Computed values

crystal, space group, theory, volume-normalised absorption cross-section of a small spherical particle in water over 400–700 nm [μm²/μm³], volume-normalised absorption cross-section of a small spherical particle in water over 700–1350 nm [μm²/μm³]
Ni2IrZn, Cmmm, r²SCAN, 16, 3.7
YPdZn, Cmcm, r²SCAN, 29, 4.8
Sn5PSe4, I4/mmm, r2SCAN+rVV10, 8.6, 2.9
TiPd8Zn2, Immm, r²SCAN, 12, 4.0